Calculated properties

With r2SCAN, we obtain for WLaSr2O6 (No. 12) (biaxially strained by +1% in the (001) plane) a longest distance from W to its first shell of neighbours of 1.982 Å and a strain normal to the (001) plane of -1.072 %.